Task: estimate the r2SCAN, for one domain at 0 K result for orthorhombic Cd1 Mg2 S3 (Fdd2, No. 43).
Answer: size of the longitudinal piezoelectric coefficient d along c 0.0 pC/N